Simulation summary

Ti$_4$Li$_3$O$_8$ (P$\bar{4}$m2), wavelength: 555, thickness: 200 by DFT-r2SCAN => redness a* 35, yellowness b* 10, chroma C* 37, share of sunlight that a flat surface absorbs 56 %